Calculations on triclinic C20H16 [No. 2] (at 3 GPa) with HSE06+D3 yield a maximum first-shell bond length around carbon of 1.497 Å and a volume strain εV of -14.01 %.